Q: What does PET-MAD-S 1.6+D3(BJ) (machine-learned potential) give for Li5PS4Cl2 [Amm2]?
A: The unit cell volume (24 atoms) is 429.8 Å³.

Task: estimate the r²SCAN+U+rVV10 result for monoclinic CuZnO3H3Cl [P2_1/m].
Answer: unit cell volume 195.3 Å³ and number of formula units Z 2